Calculated properties

1. BaCaPtGa in Amm2: DFT (r2SCAN) D(E$_F$) with spin-orbit interaction 0.60 per eV per atom
2. BaMg2PtGa in P4/mmm: DFT (r2SCAN) real part of the relative permittivity at 633 nm 9.7, Im(ε) at 633 nm 17
3. SnAu$_4$Mg$_5$ in P4/mmm, no. 123: DFT (r2SCAN) unscreened plasma energy of the conduction electrons 8.15 eV, lowest of the three principal unscreened plasma energies 6.97 eV, lowest bulk plasmon energy 9.26 eV, −ε′/ε″ (633 nm) 2.3, solar absorptance of an opaque sample 13 %, VLT (10 nm film) 25 %
4. Cu$_3$SbS$_4$ (0 1 0) in Pmn2$_1$, no. 31, CuSbS-terminated, with S beneath: DFT (r2SCAN) vacuum work function 5.3 eV
5. defect chalcopyrite zinc gallium telluride, Te$_{\mathrm{Ga}}$ center, 2c site (0, 0.5, 0.25): hybrid DFT (HSE06) transition level ε(2−/3−) measured from the VBM 1.79 eV, transition level ε(2−/3−) measured down from the CBM 0.01 eV
6. RbLiTe in F$\bar{4}$3m, no. 216: r²SCAN+rVV10 effective mass of electrons 0.29 m_0
7. Sn$_2$ZnPtBa (1 0 0) in P4/nmm, no. 129, Sn2ZnPtBa-terminated, with Sn2ZnPtBa beneath: DFT (r2SCAN) azimuthally averaged tensile surface stress 1.3 N/m
8. Al$_4$Ga$_3$V$_2$ in C2/m, no. 12: DFT (r2SCAN) mean atoms-in-molecules (AIM) charge on V 0.38 e, mean atoms-in-molecules (AIM) charge on Ga -0.74 e, mean atoms-in-molecules (AIM) charge on Al 0.36 e